orthorhombic Co$_2$IrRhTa$_4$ (space group Amm2, orthorhombic) by DFT (PBEsol) -> cell volume per atom 14.9 Å³ per atom
ε-InSe by rVV10 -> cell volume per atom 30.7 Å³ per atom